First-principles data

As measured, ZnSe (phase not stated) has a refractive index of 2.66 (single crystal, at 550 nm, cubic). DFT-HSE06 gives ZnSe (C222) an E_onset (α = 10 μm⁻¹) of 3.562 eV, a reflectance R at λ = 589 nm of 25.82 %, an index of refraction at 589 nm of 3.061, a k at 589 nm of 0.113, an index of refraction at 193 nm of 2.287 and a k at 193 nm of 2.451.
r2SCAN+rVV10 gives Ra₂LaOsO₆ (Fm-3m) an E_onset (α = 10 μm⁻¹) of 3.257 eV, a reflectance R at λ = 589 nm of 17.10 %, an index of refraction at 589 nm of 2.410, a k at 589 nm of 0.001, an index of refraction at 193 nm of 2.828 and a k at 193 nm of 0.965.
HISS gives tetragonal InTe (I4/mcm) (+1.6% uniaxial strain along [001]) an E_onset (α = 10 μm⁻¹) of 1.986 eV, a reflectance R at λ = 589 nm of 38.60 %, an index of refraction at 589 nm of 4.209, a k at 589 nm of 0.537, an index of refraction at 193 nm of 1.177 and a k at 193 nm of 2.226.
DFT-PBEsol gives CuScS2 (I-42d) an E_onset (α = 10 μm⁻¹) of 1.918 eV, a reflectance R at λ = 589 nm of 38.23 %, an index of refraction at 589 nm of 4.025, a k at 589 nm of 0.900, an index of refraction at 193 nm of 1.834 and a k at 193 nm of 1.462.